Calculated properties

Ag3 Au1 Pt2 in #164 was studied in DFT-r2SCAN, where its unit cell volume equals 196.8 Å³ and its number of atoms in the cell equals 12.

Within DFT (LDA), Al1 Ga2 In1 P4 in #82 is found to have a cell volume of 337.8 Å³ and a number of formula units Z of 2.

Al4 Ca1 Y1 in #216 was studied in DFT-r2SCAN, where its unit cell volume (Z = 4) equals 492.7 Å³ and its volume per atom equals 20.53 Å³.

Within vdW-DF-cx, Cd1 O4 Sn1 Zn1 in #51 is found to have a unit cell volume (Z = 2) of 184.3 Å³.

TaNb3C4 in Pmmm was studied in DFT-PBEsol, where its volume of the unit cell equals 87.87 Å³ and its number of formula units Z equals 1.

BaSrNb2O6 in Fm-3m was studied in MACE-MPA-0 (machine-learned potential), where its conventional cell volume equals 557.4 Å³ and its number of formula units Z equals 4.

Within DFT-r2SCAN, Ni1 Pt3 W2 in #11 is found to have a unit cell volume (12 atoms) of 174.0 Å³.

Os3O8 in Cmmm was studied in DFT-r2SCAN, where its cell volume V (22 atoms) equals 282.5 Å³.

Within DFT-r2SCAN, Ag2 Ga1 Si1 Y1 in #63 is found to have a cell volume (20 atoms) of 378.0 Å³.

In3 S3 Sb1 in #8 was studied in DFT-HSE06, where its volume of the conventional unit cell (Z = 2) equals 440.3 Å³.

Within DFT-r2SCAN, Ti3VCN3 in R3m is found to have a unit cell volume (hexagonal axes) of 225.0 Å³ and a number of atoms in the cell of 24.

Hf4PtPd in P4/mmm was studied in TM, where its volume of the conventional unit cell (Z = 1) equals 113.3 Å³.

Within SevenNet-0 (machine-learned potential), Al1 Ni1 Sc2 in #123 is found to have a volume of the conventional unit cell of 70.67 Å³ and a number of formula units Z of 1.

La2 Pd1 Rh2 in #127 was studied in PET-MAD-S 1.6 (machine-learned potential), where its cell volume (Z = 2) equals 213.3 Å³ and its volume per atom equals 21.33 Å³.

Within DFT-r2SCAN, Pb1 Ta5 in #65 is found to have a volume of the unit cell of 225.4 Å³ and a number of formula units Z of 2.

KCaAlF6 in Imma was studied in DFT-r2SCAN, where its unit cell volume (Z = 4) equals 509.0 Å³.

Within DFT-PBE, Cs2AgBiBr6 (CABB) in #225 is found to have a volume of the unit cell of 1512 Å³ and a number of atoms in the cell of 40.

Ru10 Si3 Sn2 Ti5 in #12 was studied in r2SCAN+rVV10, where its unit cell volume equals 558.4 Å³, its number of formula units Z equals 2 and its volume per atom equals 13.96 Å³.

Within SevenNet-l3i5 (machine-learned potential), Ni3Sb2PCl in C2 is found to have a volume of the conventional unit cell (Z = 4) of 492.0 Å³ and a volume per atom of 17.57 Å³.

InPbS2 in P4/mmm was studied in DFT-r2SCAN, where its cell volume V (Z = 1) equals 98.91 Å³.

Within AM05, Ag1 Si2 V1 in #123 is found to have a unit cell volume (Z = 1) of 56.84 Å³.

Cl7 Sr1 Ta1 in #11 was studied in DFT-PBEsol, where its volume of the conventional unit cell (Z = 2) equals 442.0 Å³.

LaPdGaN in P4/nmm was studied in BEEF-vdW, where its unit-cell volume equals 145.3 Å³ and its number of atoms in the cell equals 8.

IrRh5Al8 in P2/m was studied in DFT-PBEsol, where its unit cell volume (14 atoms) equals 205.2 Å³.